We ran PET-MAD, harmonic, on a structure that the potential relaxed and DFT didn't on LaAg3Sb2 (lanthanum silver antimonide) [P4/nmm] and found that its ratio of the lowest phonon gap's upper edge to its lower (1 if there is no gap) by a learned potential is 1, its zero-point energy by a learned potential is 17.6 meV per atom and its vibrational entropy at 298 K by a learned potential is 278.4 J/(mol K).